- Li$_3$Zr$_{16}$Zn$_{29}$ (R32): r2SCAN average formation energy E$_f$ for a vacancy set 1.72 eV
- Hf8W2Mo3Re10Zn (C2/m): PBEsol average formation energy E$_f$ for a vacancy set 3.14 eV
- Dy$_2$Ni$_2$Cu (Immm): r2SCAN average formation energy E$_f$ for a vacancy set 1.50 eV
- HfNiGe (Pnma): r2SCAN average formation energy E$_f$ for a vacancy set 2.11 eV